Calculated properties

DFT (r2SCAN) predicts that lead tetraborate (Pmn2₁, no. 31) (remark: signs depend on the cell's orientation) has an electrons' part of the Pockels coefficient (r13) of 0.45 pm/V, an electrons' part of the Pockels coefficient (r33) of -0.63 pm/V, an electrons' part of the Pockels coefficient (r42) of 0.45 pm/V, an electrons' part of the Pockels coefficient (r23) of 0.45 pm/V and an electrons' part of the Pockels coefficient (r51) of 0.44 pm/V.

r2SCAN and r2SCAN+rVV10 gives Te₂SeO₇ (Pmn2₁, no. 31) (remark: signs depend on the cell's orientation) an electrons' part of the Pockels coefficient (r33) of 0.92 pm/V, an electrons' part of the Pockels coefficient (r51) of 0.52 pm/V, an electrons' part of the Pockels coefficient (r23) of -0.02 pm/V, an electrons' part of the Pockels coefficient (r13) of 0.53 pm/V and an electrons' part of the Pockels coefficient (r42) of -0.02 pm/V.

DFT (r2SCAN) predicts that Li₄Ga₃Si₃O₁₂Cl (P4̄3n, no. 218) (remark: signs depend on the cell's orientation) has an electrons' part of the Pockels coefficient (r41) of -0.41 pm/V.

r2SCAN and r2SCAN+rVV10 predicts that In₇Te₁₀ (indium telluride) (R32, no. 155) (remark: signs depend on the cell's orientation) has an electrons' part of the Pockels coefficient (r11) of -1.66 pm/V and an electrons' part of the Pockels coefficient (r41) of 0.00 pm/V.

DFT (r2SCAN) predicts that NbRuSb half-Heusler (remark: signs depend on the cell's orientation) has an electrons' part of the Pockels coefficient (r41) of -0.83 pm/V.

r2SCAN and r2SCAN+rVV10 gives In2Te2Se (I41md) (remark: signs depend on the cell's orientation) an electrons' part of the Pockels coefficient (r33) of -1.92 pm/V, an electrons' part of the Pockels coefficient (r13) of 1.17 pm/V and an electrons' part of the Pockels coefficient (r51) of 1.26 pm/V.

DFT (r2SCAN) gives Ca₂La₂MgTi₃O₁₂ (P1, no. 1) (remark: signs depend on the cell's orientation) an electrons' part of the Pockels coefficient (r11) of 0.91 pm/V, an electrons' part of the Pockels coefficient (r12) of 0.07 pm/V, an electrons' part of the Pockels coefficient (r22) of 0.42 pm/V, an electrons' part of the Pockels coefficient (r62) of -0.01 pm/V, an electrons' part of the Pockels coefficient (r31) of 0.15 pm/V and an electrons' part of the Pockels coefficient (r42) of 0.25 pm/V.

r2SCAN and r2SCAN+U predicts that K2NiF4-type SrLaCoO₄ (I4mm, no. 107) (remark: signs depend on the cell's orientation) has an electrons' part of the Pockels coefficient (r13) of 1.67 pm/V, an electrons' part of the Pockels coefficient (r51) of 1.80 pm/V and an electrons' part of the Pockels coefficient (r33) of 3.08 pm/V.

DFT (r2SCAN) predicts that BiGaO₃ (bismuth gallium oxide) (Pmc2₁, no. 26) (remark: signs depend on the cell's orientation) has an electrons' part of the Pockels coefficient (r51) of 0.03 pm/V, an electrons' part of the Pockels coefficient (r33) of 1.17 pm/V, an electrons' part of the Pockels coefficient (r42) of 0.63 pm/V, an electrons' part of the Pockels coefficient (r23) of 0.62 pm/V and an electrons' part of the Pockels coefficient (r13) of 0.03 pm/V.

DFT (r2SCAN) gives SrSbAsO6 (P312) (remark: signs depend on the cell's orientation) an electrons' part of the Pockels coefficient (r22) of -0.43 pm/V and an electrons' part of the Pockels coefficient (r41) of 0.00 pm/V.

DFT (r2SCAN) gives BaSi₂O₂N₂ (Cmc2₁, no. 36) (remark: signs depend on the cell's orientation) an electrons' part of the Pockels coefficient (r42) of -0.18 pm/V, an electrons' part of the Pockels coefficient (r51) of -0.47 pm/V, an electrons' part of the Pockels coefficient (r13) of -0.49 pm/V, an electrons' part of the Pockels coefficient (r33) of 0.18 pm/V and an electrons' part of the Pockels coefficient (r23) of -0.19 pm/V.

DFT (r2SCAN) predicts that CdGa₄As₄Se (R3m, no. 160) (remark: signs depend on the cell's orientation) has an electrons' part of the Pockels coefficient (r33) of -4.70 pm/V, an electrons' part of the Pockels coefficient (r22) of 3.47 pm/V, an electrons' part of the Pockels coefficient (r51) of 2.51 pm/V and an electrons' part of the Pockels coefficient (r13) of 2.45 pm/V.